Simulation summary

compound & symmetry & theory & result \\
\hline
Cd$_{2}$Zn$_{4}$STe$_{2}$Se$_{3}$ & Cm, no. 8 & GGA-PBEsol & unit cell volume 609.0 Å³; number of atoms in the cell 24; volume per atom 25.38 Å³ \\
Mg2HfAu2Ga2 & R-3m & SCAN+rVV10 & volume of the conventional unit cell (hexagonal axes) 374.8 Å³; number of atoms in the cell 21 \\
Ag$_{2}$CuF$_{4}$ & Cmmm, no. 65 & r2SCAN+U & unit cell volume (Z = 2) 224.3 Å³; volume per atom 16.02 Å³ \\
CsCl-type MgAu & - & GGA-PBE & unit cell volume 36.04 Å³; number of atoms in the cell 2; volume per atom 18.02 Å³ \\
Fe$_{13}$Zn$_{3}$ & Amm2, no. 38 & r²SCAN & unit-cell volume 386.2 Å³; number of atoms in the cell 32 \\
Rh$_{13}$Pt$_{3}$ & Amm2, no. 38 & r²SCAN & volume of the conventional unit cell 448.3 Å³; number of atoms in the cell 32 \\
TaAlIr3 & Cmcm & r²SCAN & cell volume V (Z = 4) 298.3 Å³ \\
CuCr$_{2}$S$_{4}$ (copper thiochromite) & Fd$\bar{3}$m, no. 227 & r²SCAN & unit cell volume 952.0 Å³; number of atoms in the cell 56 \\
V$_{4}$C$_{2}$SnGe & P$\bar{6}$m2, no. 187 & r²SCAN & volume of the unit cell 100.5 Å³; number of formula units Z 1; volume per atom 12.56 Å³ \\
Ti$_{2}$TaLi & P4/mmm, no. 123 & PET-OMat-S (machine-learned potential) & conventional cell volume 71.94 Å³; number of formula units Z 1 \\
Cs$_{2}$TlAlCl$_{6}$ & Fm$\bar{3}$m, no. 225 & vdW-DF2 & unit cell volume 1289 Å³; number of formula units Z 4 \\
NiZr$_{2}$Se$_{4}$ & Cm, no. 8 & r²SCAN & volume of the unit cell (14 atoms) 307.3 Å³ \\
WC-type tungsten mononitride & - & AM05 & unit cell volume (2 atoms) 20.10 Å³ \\
SrRhGa$_{11}$ & C2/m, no. 12 & r²SCAN & unit cell volume 481.3 Å³; number of formula units Z 2; volume per atom 18.51 Å³ \\
NaMoO$_{2}$(IO$_{4}$) & P2$_{1}$2$_{1}$2, no. 18 & r2SCAN+rVV10 & cell volume (18 atoms) 248.8 Å³; volume per atom 13.82 Å³ \\
In$_{2}$NP & P$\bar{4}$m2, no. 115 & PET-OMAD-S (machine-learned potential) & unit cell volume 80.13 Å³; number of formula units Z 1 \\